First-principles data

Zr₂V₃Ru [R3̄m, #166] / r²SCAN / Zr-site Vzz: -0.38 ×10²¹ V/m² / Zr quadrupolar asymmetry parameter ηQ: 0.31 / unsigned quadrupole coupling constant (QCC) of Zr: 1.61 MHz / highest NQR transition frequency for Zr: 0.475 MHz / V-site Vzz: -1.42 ×10²¹ V/m² / V quadrupolar asymmetry parameter ηQ: 0.08
BaAu₂Bi₂ [P4/nmm, #129] / r2SCAN+rVV10 / Ba-site Vzz: 0.81 ×10²¹ V/m² / Ba quadrupolar asymmetry parameter ηQ: 0.00 / unsigned quadrupole coupling constant (QCC) of Ba: 4.63 MHz / highest NQR transition frequency for Ba: 2.31 MHz
NiPt12Zn3 [P4/mmm] / r²SCAN / Ni-site Vzz: 4.12 ×10²¹ V/m² / Ni quadrupolar asymmetry parameter ηQ: 0.00 / unsigned quadrupole coupling constant (QCC) of Ni: 16.1 MHz / highest NQR transition frequency for Ni: 8.07 MHz
YCo₂Ge₂ [P4/nmm, #129] / r²SCAN / Y-site Vzz: 1.92 ×10²¹ V/m² / Y quadrupolar asymmetry parameter ηQ: 0.24